Computed values

We ran r2SCAN with HSE06 band edges on Sn$_{In}$ in ordered CuIn$_{0.5}$Ga$_{0.5}$O$_{2}$ [#164] (under the most favorable growth conditions for the defect) and found that its charge-state +1 formation energy (E$_{F}$ at the VB maximum) is -0.46 eV and its charge-state 0 formation energy (E$_{F}$ at the VB maximum) is 1.32 eV.

We ran r2SCAN with HSE06 band edges on Ag$_{i}$ in HfO$_{2}$ [#29] (under the most favorable growth conditions for the defect) (remark: further charges may be stable) and found that its charge-state +3 formation energy (E$_{F}$ at the VB maximum) is 0.81 eV, its charge-state +2 formation energy (E$_{F}$ at the VB maximum) is 1.68 eV, its charge-state +1 formation energy (E$_{F}$ at the VB maximum) is 3.05 eV, its charge-state 0 formation energy (E$_{F}$ at the VB maximum) is 7.60 eV and its charge-state -1 formation energy (E$_{F}$ at the VB maximum) is 11.71 eV.

We ran r2SCAN+rVV10 with HSE06 band edges on H$_{i}$ in ordered Mg$_{0.25}$Cd$_{0.75}$S [#215] (under the most favorable growth conditions for the defect) and found that its charge-state +1 formation energy (E$_{F}$ at the VB maximum) is 0.04 eV and its charge-state -1 formation energy (E$_{F}$ at the VB maximum) is 4.29 eV.

We ran r2SCAN with HSE06 band edges on F$_{S}$ in ordered CuGaSe$_{0.5}$S$_{1.5}$ [#5] (4c site at fractional coordinates (0.25, 0.24, 0.25), growth optimized for forming this defect) and found that its charge-state +1 formation energy (E$_{F}$ at the VB maximum) is 0.61 eV, its charge-state -1 formation energy (E$_{F}$ at the VB maximum) is 3.15 eV, its charge-state -2 formation energy (E$_{F}$ at the VB maximum) is 5.68 eV and its charge-state -3 formation energy (E$_{F}$ at the VB maximum) is 7.93 eV.